{"compound": "C26H34Br4Ru2", "space_group": "P-1", "method": "r2SCAN+rVV10", "convex hull distance ΔE_hull [meV/atom]": 81, "cohesive energy of the solid [eV/atom]": 4.65, "mass per unit volume [g/cm^3]": 2.19}
{"compound": "ruthenium aluminum silicide (Ru₅AlSi₄)", "space_group": "P4/mmm", "method": "DFT (r2SCAN)", "DOS(EF) [per eV per atom]": 0.17}
{"compound": "BaSr3S4", "space_group": "P4/mmm", "method": "r2SCAN+rVV10", "root-mean-square displacement of Ba along one axis at 0 K [angstrom]": 0.037, "root-mean-square displacement of Sr along one axis at 0 K [angstrom]": 0.043, "root-mean-square displacement of S along one axis at 0 K [angstrom]": 0.055}
{"compound": "C₁₄H₁₈Cl₂CrN₂", "space_group": "P-1", "method": "r2SCAN+rVV10", "average QTAIM charge of N [e]": -1.36, "average QTAIM charge of H [e]": 0.06, "average QTAIM charge of Cr [e]": 1.35, "average QTAIM charge of C [e]": 0.13, "average QTAIM charge of Cl [e]": -0.72}
{"compound": "scandium zirconium tin carbide (ScZrSnC)", "space_group": "P-3m1", "method": "DFT (r2SCAN)", "enthalpy of formation [eV/atom]": -0.83}
{"compound": "lanthanum tin phosphide (La₃SnP₄)", "space_group": "Pm-3m", "method": "hybrid DFT (HSE06)", "remark": "doubtful", "electronic DOS in a window of about ±0.4 eV centered on the Fermi energy [states/eV per atom]": 0.133}
{"compound": "GST124 (GeSb₂Te₄)", "space_group": "R3m", "system": "tin on the antimony site (Sn_{Sb}), on the 3a site, fractional coordinates 0, 0, 0.48", "method": "DD-RSH-CAM", "(0/−) defect level above the top of the valence band [eV]": 0.00, "(0/−) defect level below the bottom of the conduction band [eV]": 0.33}
{"compound": "glassy silicon strontium aluminum oxynitride (Sr/(Si+Sr+Al) = 0.21, Al/(Si+Sr+Al) = 0.18, N/(N+O) = 0.5)", "method": "r2SCAN+rVV10", "remark": "a learned potential made the glass", "mass density ρm [g/cm^3]": 3.260, "elastic modulus [GPa]": 119.456, "average coordination number of the cations": 4.688, "mean bond length [angstrom]": 2.043, "per-atom formation energy [eV/atom]": -2.123}
{"compound": "magnesium mercury telluride (MgHg₂Te₃)", "space_group": "Cc", "method": "r2SCAN and r2SCAN+rVV10", "ε_inf": 9.27, "lattice contribution to the permittivity ε_latt": 6.11, "refractive index": 3.05, "birefringence magnitude": 0.040, "below-gap reflectance": 0.256, "high-frequency polarizability α∞ [Å³ per formula unit]": 36.0}
{"compound": "lithium yttrium polyphosphate (LiYP₄O₁₂)", "space_group": "C2/c", "method": "DFT (r2SCAN)", "average Bader volume per Li atom [Å^3]": 3.1, "average Bader volume per Y atom [Å^3]": 12.3, "average Bader volume per P atom [Å^3]": 2.8, "average Bader volume per O atom [Å^3]": 16.0}
{"compound": "Ba-Rh-Pd-Pt compound Ba₆RhPd₂Pt", "space_group": "R3", "method": "DFT (r2SCAN)", "enthalpy of formation [eV/atom]": -0.46}
{"compound": "AgOPTh", "space_group": "P4/nmm", "system": "T = 600 K", "method": "DFT (r2SCAN)", "remark": "These force constants put the top of the spectrum at 499 cm⁻¹, where frozen waves give 563, so the fit is doubtful", "cubic force at classical thermal amplitudes (% of harmonic)": 21, "percentage share of four-phonon interactions in the scattering of heat-conducting phonons": 24, "percent of lattice heat conduction due to interband phonon tunneling": 9}
{"compound": "Pb₅S₂Se₃", "space_group": "C2/m", "method": "hybrid DFT (HSE06)", "computed largest gap near EF [eV]": 0.790, "computed energy separation between the highest filled and lowest empty states [eV]": 0.790}
{"compound": "TlNiO3", "space_group": "Pnma", "method": "r2SCAN+U", "average Bader volume per Tl atom [Å^3]": 14.4, "average Bader volume per Ni atom [Å^3]": 7.5, "average Bader volume per O atom [Å^3]": 10.6}
{"compound": "lithium barium niobium oxide (LiBa₅Nb₄O₁₅)", "space_group": "R-3m", "method": "DFT (r2SCAN)", "modulus of elasticity in shear [GPa]": 70.9, "Young's modulus E [GPa]": 180, "negative ratio of transverse to axial strain": 0.27, "mass per unit volume [g/cm^3]": 6.23, "incompressibility K [GPa]": 132, "universal anisotropic index": 0.27}
{"compound": "copper cobalt chromium fluoride (CuCoCrF₆)", "space_group": "P-31c", "method": "r2SCAN+U", "shortest Cr–F bond length [angstrom]": 1.93, "shortest Co–F bond length [angstrom]": 2.05, "shortest Cu–F bond length [angstrom]": 2.20}